Compound  Symmetry  Method  Result
Ni5PdTe8  F-43m  DFT (r2SCAN)  number of 3d electrons per nickel atom in filled states 8.8; centroid of the occupied Ni 3d PDOS (EF = 0) -2.44 eV; number of 4d electrons per palladium atom in filled states 9.3; centroid of the occupied Pd 4d PDOS (EF = 0) -3.33 eV; number of 5s electrons per tellurium atom in filled states 1.9; centroid of the occupied Te 5s PDOS (EF = 0) -12.02 eV
TlCd2PaO6  R3  DFT (r2SCAN)  principal component of the electric field gradient at the thallium site 5.11 ×10²¹ V/m²; electric field gradient asymmetry η at the thallium nucleus 0.00; principal component of the electric field gradient at the protactinium site 3.05 ×10²¹ V/m²; electric field gradient asymmetry η at the protactinium nucleus 0.00
FeCu3C6N6  P-31m  vdW-DF-cx  density of electronic states g(E) within roughly 0.4 eV on either side of the Fermi level 0.473 states/eV per atom; spin polarization P close to the Fermi level -38.85 %; highest spin moment of any atom 0.560 μB
AuSbSe  C2/c  r2SCAN+rVV10  effective mass of conduction electrons along a direction inclined 16° to the reciprocal lattice vector a* 0.13 m₀; electron effective mass along the b axis 0.32 m₀; effective mass of electrons at an angle of 16° to the crystallographic c axis 0.40 m₀